Calculated properties

With PET-OMat-S (machine-learned potential), we obtain for K2AlH5 (potassium aluminum hydride) (space group P4/mmm) a volume of 15.9 Å³/atom.
With PET-OMat-S (machine-learned potential), we obtain for NbRu6Si5 (space group Cmmm) a volume of 13.3 Å³/atom.